Simulation summary

compound & symmetry & method & result \\
\hline
tetragonal NiPdPtCu & P4mm, tetragonal & DFT-r2SCAN & Drude plasma frequency 6.12 eV; RMS Fermi velocity 5.00 ×10⁵ m/s; ρ0 × λ 8.63 ×10⁻¹⁶ Ω m²; ωp,min 5.79 eV; ħω_p (max) 6.29 eV; ρ × λ (best axis) 7.78 ×10⁻¹⁶ Ω m² \\
orthorhombic Sc2PtAs & Amm2, orthorhombic & DFT-r2SCAN & Drude plasma frequency 3.40 eV; RMS Fermi velocity 4.90 ×10⁵ m/s; ρ0 × λ 22.0 ×10⁻¹⁶ Ω m²; ωp,min 2.40 eV; ħω_p (max) 4.64 eV; ρ × λ (best axis) 13.3 ×10⁻¹⁶ Ω m² \\
cubic MgNiIrAl & F-43m, cubic & DFT-r2SCAN & Drude plasma frequency 4.66 eV; RMS Fermi velocity 5.21 ×10⁵ m/s; ρ0 × λ 15.1 ×10⁻¹⁶ Ω m² \\
VTcSe4 & Cm & r²SCAN+rVV10 & Drude plasma frequency 1.15 eV; RMS Fermi velocity 1.70 ×10⁵ m/s; ρ0 × λ 68.7 ×10⁻¹⁶ Ω m²; ωp,min 0.56 eV; ħω_p (max) 1.41 eV; ρ × λ (best axis) 49.4 ×10⁻¹⁶ Ω m² \\
rhombohedral LaCuGaAl & R3m, rhombohedral & DFT-r2SCAN & Drude plasma frequency 4.24 eV; RMS Fermi velocity 5.14 ×10⁵ m/s; ρ0 × λ 15.3 ×10⁻¹⁶ Ω m²; ωp,min 3.03 eV; ħω_p (max) 4.74 eV; ρ × λ (best axis) 13.1 ×10⁻¹⁶ Ω m² \\
Mg4Pd3Zn & P4/mmm & DFT-r2SCAN & Drude plasma frequency 6.56 eV; RMS Fermi velocity 9.24 ×10⁵ m/s; ρ0 × λ 11.1 ×10⁻¹⁶ Ω m²; ωp,min 5.95 eV; ħω_p (max) 6.85 eV; ρ × λ (best axis) 9.81 ×10⁻¹⁶ Ω m² \\
trigonal CaMgCu2Ge2 & P-3m1, trigonal & DFT-r2SCAN & Drude plasma frequency 4.78 eV; RMS Fermi velocity 6.88 ×10⁵ m/s; ρ0 × λ 15.4 ×10⁻¹⁶ Ω m²; ωp,min 4.40 eV; ħω_p (max) 4.96 eV; ρ × λ (best axis) 14.7 ×10⁻¹⁶ Ω m² \\
orthorhombic MoCoIr2 & Cmcm, orthorhombic & DFT-r2SCAN & Drude plasma frequency 3.27 eV; RMS Fermi velocity 3.27 ×10⁵ m/s; ρ0 × λ 16.2 ×10⁻¹⁶ Ω m²; ωp,min 3.24 eV; ħω_p (max) 3.31 eV; ρ × λ (best axis) 15.9 ×10⁻¹⁶ Ω m² \\
monoclinic Sr3TaO6 & P2_1/c, monoclinic & DFT-r2SCAN & Drude plasma frequency 0.57 eV; RMS Fermi velocity 0.82 ×10⁵ m/s; ρ0 × λ 140 ×10⁻¹⁶ Ω m²; ωp,min 0.44 eV; ħω_p (max) 0.70 eV; ρ × λ (best axis) 107 ×10⁻¹⁶ Ω m² \\
orthorhombic Sc6Rh5Zn & Immm, orthorhombic & DFT-r2SCAN & Drude plasma frequency 3.87 eV; RMS Fermi velocity 4.43 ×10⁵ m/s; ρ0 × λ 15.2 ×10⁻¹⁶ Ω m²; ωp,min 3.44 eV; ħω_p (max) 4.10 eV; ρ × λ (best axis) 13.7 ×10⁻¹⁶ Ω m² \\
C14 YbRu2 & - & DFT-r2SCAN & Drude plasma frequency 3.35 eV; RMS Fermi velocity 2.04 ×10⁵ m/s; ρ0 × λ 11.9 ×10⁻¹⁶ Ω m²; ωp,min 3.28 eV; ħω_p (max) 3.49 eV; ρ × λ (best axis) 10.4 ×10⁻¹⁶ Ω m² \\
YPtSi3 & I4mm & DFT-r2SCAN & Drude plasma frequency 5.01 eV; RMS Fermi velocity 7.56 ×10⁵ m/s; ρ0 × λ 15.9 ×10⁻¹⁶ Ω m²; ωp,min 3.59 eV; ħω_p (max) 5.58 eV; ρ × λ (best axis) 13.5 ×10⁻¹⁶ Ω m² \\
MgCo2Al9 & P6/mmm & DFT-r2SCAN & Drude plasma frequency 4.31 eV; RMS Fermi velocity 6.75 ×10⁵ m/s; ρ0 × λ 18.9 ×10⁻¹⁶ Ω m²; ωp,min 3.87 eV; ħω_p (max) 5.08 eV; ρ × λ (best axis) 12.8 ×10⁻¹⁶ Ω m² \\
hexagonal Ba4SrGaAl5 & P-6m2, hexagonal & DFT-r2SCAN & Drude plasma frequency 1.89 eV; RMS Fermi velocity 3.03 ×10⁵ m/s; ρ0 × λ 47.2 ×10⁻¹⁶ Ω m²; ωp,min 1.30 eV; ħω_p (max) 2.13 eV; ρ × λ (best axis) 40.7 ×10⁻¹⁶ Ω m² \\
tetragonal BaPdAl & P4/nmm, tetragonal & r²SCAN+rVV10 & Drude plasma frequency 4.23 eV; RMS Fermi velocity 5.54 ×10⁵ m/s; ρ0 × λ 15.8 ×10⁻¹⁶ Ω m²; ωp,min 1.75 eV; ħω_p (max) 5.04 eV; ρ × λ (best axis) 11.3 ×10⁻¹⁶ Ω m² \\
rhombohedral Pd2AuSi4 & R-3m, rhombohedral & DFT-r2SCAN & Drude plasma frequency 5.93 eV; RMS Fermi velocity 9.07 ×10⁵ m/s; ρ0 × λ 13.3 ×10⁻¹⁶ Ω m²; ωp,min 5.14 eV; ħω_p (max) 6.28 eV; ρ × λ (best axis) 12.0 ×10⁻¹⁶ Ω m² \\
tetragonal SrCu2Al9 & I4_1/amd, tetragonal & DFT-r2SCAN & Drude plasma frequency 4.42 eV; RMS Fermi velocity 5.85 ×10⁵ m/s; ρ0 × λ 16.3 ×10⁻¹⁶ Ω m²; ωp,min 3.75 eV; ħω_p (max) 5.53 eV; ρ × λ (best axis) 11.0 ×10⁻¹⁶ Ω m² \\
tetragonal SrZnSn3 & I4mm, tetragonal & DFT-r2SCAN & Drude plasma frequency 6.12 eV; RMS Fermi velocity 10.7 ×10⁵ m/s; ρ0 × λ 15.1 ×10⁻¹⁶ Ω m²; ωp,min 2.36 eV; ħω_p (max) 7.30 eV; ρ × λ (best axis) 10.8 ×10⁻¹⁶ Ω m² \\
orthorhombic ScTa3C4 & Cmmm, orthorhombic & DFT-r2SCAN & Drude plasma frequency 5.77 eV; RMS Fermi velocity 7.50 ×10⁵ m/s; ρ0 × λ 11.6 ×10⁻¹⁶ Ω m²; ωp,min 5.40 eV; ħω_p (max) 5.98 eV; ρ × λ (best axis) 10.6 ×10⁻¹⁶ Ω m² \\
La5Pt2Sn & I4/mcm & DFT-r2SCAN & Drude plasma frequency 2.20 eV; RMS Fermi velocity 2.58 ×10⁵ m/s; ρ0 × λ 28.7 ×10⁻¹⁶ Ω m²; ωp,min 1.89 eV; ħω_p (max) 2.33 eV; ρ × λ (best axis) 26.1 ×10⁻¹⁶ Ω m² \\
trigonal CaYIn & P3m1, trigonal & DFT-r2SCAN & Drude plasma frequency 1.65 eV; RMS Fermi velocity 4.02 ×10⁵ m/s; ρ0 × λ 77.8 ×10⁻¹⁶ Ω m²; ωp,min 1.58 eV; ħω_p (max) 1.69 eV; ρ × λ (best axis) 74.7 ×10⁻¹⁶ Ω m² \\
monoclinic HfTi3Bi & C2/m, monoclinic & DFT-r2SCAN & Drude plasma frequency 1.89 eV; RMS Fermi velocity 2.39 ×10⁵ m/s; ρ0 × λ 35.6 ×10⁻¹⁶ Ω m²; ωp,min 1.29 eV; ħω_p (max) 2.29 eV; ρ × λ (best axis) 23.7 ×10⁻¹⁶ Ω m² \\
monoclinic SrRh3P3 & C2/m, monoclinic & DFT-r2SCAN & Drude plasma frequency 2.85 eV; RMS Fermi velocity 3.88 ×10⁵ m/s; ρ0 × λ 25.7 ×10⁻¹⁶ Ω m²; ωp,min 2.01 eV; ħω_p (max) 3.87 eV; ρ × λ (best axis) 14.3 ×10⁻¹⁶ Ω m² \\
orthorhombic Ca3Mg4Ga4 & Immm, orthorhombic & DFT-r2SCAN & Drude plasma frequency 3.86 eV; RMS Fermi velocity 4.82 ×10⁵ m/s; ρ0 × λ 17.1 ×10⁻¹⁶ Ω m²; ωp,min 3.41 eV; ħω_p (max) 4.22 eV; ρ × λ (best axis) 14.0 ×10⁻¹⁶ Ω m² \\